DFT results

DFT (r2SCAN) predicts that cubic perovskite BaBiO3 has a barium 5p occupation number per atom of 5.9, a normalized first moment of the occupied Ba 5p projected density of states about EF of -12.98 eV, a bismuth 6s occupation number per atom of 1.3, a normalized first moment of the occupied Bi 6s projected density of states about EF of -9.01 eV, a bismuth 6p occupation number per atom of 1.2 and a normalized first moment of the occupied Bi 6p projected density of states about EF of -5.34 eV.
DFT (r2SCAN) gives Ag2Al3La2 (Cmcm, no. 63) an aluminum 3p occupation number per atom of 2.3 and a normalized first moment of the occupied Al 3p projected density of states about EF of -1.91 eV.
DFT (r2SCAN) predicts that La2RuAl (P63cm) has an aluminum 3p occupation number per atom of 2.0 and a normalized first moment of the occupied Al 3p projected density of states about EF of -1.81 eV.
DFT (r2SCAN) gives TiNbVIr (F-43m) an iridium 5d occupation number per atom of 7.8 and a normalized first moment of the occupied Ir 5d projected density of states about EF of -3.64 eV.
r2SCAN+rVV10 predicts that Br7PoSb3 (Cm, no. 8) has an antimony 5s occupation number per atom of 2.0, a VBM-referenced center of mass of the occupied Sb 5s partial DOS of -8.10 eV, an antimony 5p occupation number per atom of 2.3, a polonium 6p occupation number per atom of 4.0, a VBM-referenced center of mass of the occupied Po 6p partial DOS of -1.94 eV and a bromine 4p occupation number per atom of 5.3.
DFT (r2SCAN) gives Sr3In2Sn9 (Immm) a tin 5p occupation number per atom of 2.7 and a normalized first moment of the occupied Sn 5p projected density of states about EF of -2.99 eV.
DFT (r2SCAN) predicts that DyO2Rb (R-3m, no. 166) has a rubidium 4p occupation number per atom of 5.9, a VBM-referenced center of mass of the occupied Rb 4p partial DOS of -9.99 eV, a dysprosium 5d occupation number per atom of 1.3, a VBM-referenced center of mass of the occupied Dy 5d partial DOS of -1.60 eV, an oxygen 2p occupation number per atom of 5.1 and a VBM-referenced center of mass of the occupied O 2p partial DOS of -1.05 eV.
DFT (r2SCAN) gives Ni4B3 (C2/c) a nickel 3d occupation number per atom of 8.8, a normalized first moment of the occupied Ni 3d projected density of states about EF of -2.61 eV, a boron 2p occupation number per atom of 2.7 and a normalized first moment of the occupied B 2p projected density of states about EF of -5.73 eV.
DFT (r2SCAN) gives Eu2Si2O7 (Pnma) a europium 5d occupation number per atom of 1.1, a VBM-referenced center of mass of the occupied Eu 5d partial DOS of -3.21 eV, a europium 4f occupation number per atom of 6.2, a VBM-referenced center of mass of the occupied Eu 4f partial DOS of -1.10 eV, a silicon 3p occupation number per atom of 0.9 and a VBM-referenced center of mass of the occupied Si 3p partial DOS of -4.28 eV.
DFT (r2SCAN) gives Ba3In2Si4 (C2/m, no. 12) a silicon 3p occupation number per atom of 3.4 and a normalized first moment of the occupied Si 3p projected density of states about EF of -2.30 eV.
DFT (r2SCAN) gives Ag3P2S8Y (C2/c, no. 15) a silver 4d occupation number per atom of 9.9, a VBM-referenced center of mass of the occupied Ag 4d partial DOS of -3.06 eV, an yttrium 4d occupation number per atom of 1.7, a phosphorus 3p occupation number per atom of 2.8, a sulfur 3p occupation number per atom of 4.6 and a VBM-referenced center of mass of the occupied S 3p partial DOS of -2.92 eV.
r2SCAN+rVV10 gives TlAuI6 (P-1) a thallium 6s occupation number per atom of 2.0, a VBM-referenced center of mass of the occupied Tl 6s partial DOS of -4.15 eV, a thallium 6p occupation number per atom of 0.9, a gold 5d occupation number per atom of 9.3, a VBM-referenced center of mass of the occupied Au 5d partial DOS of -4.22 eV and an iodine 5p occupation number per atom of 5.1.
r2SCAN+U predicts that AgF5Mn (C2/c, no. 15) has a silver 4d occupation number per atom of 9.6, a normalized first moment of the occupied Ag 4d projected density of states about EF of -1.67 eV, a manganese 3d occupation number per atom of 4.6, a normalized first moment of the occupied Mn 3d projected density of states about EF of -4.73 eV, a fluorine 2p occupation number per atom of 5.6 and a normalized first moment of the occupied F 2p projected density of states about EF of -4.18 eV.
DFT (r2SCAN) gives Bi2O6Re (Aea2, no. 41) an oxygen 2p occupation number per atom of 4.9 and a normalized first moment of the occupied O 2p projected density of states about EF of -4.70 eV.
DFT (r2SCAN) predicts that AcO6RhSb (P-31c, no. 163) has a rhodium 4d occupation number per atom of 6.9, an actinium 6d occupation number per atom of 0.9 and an actinium 5f occupation number per atom of 0.4.
r2SCAN+U predicts that Br8InPuSn2 (P-1, no. 2) has an indium 5s occupation number per atom of 1.9, a VBM-referenced center of mass of the occupied In 5s partial DOS of -2.32 eV, an indium 5p occupation number per atom of 0.8, a plutonium 6d occupation number per atom of 1.8, a plutonium 5f occupation number per atom of 5.3 and a VBM-referenced center of mass of the occupied Pu 5f partial DOS of -1.20 eV.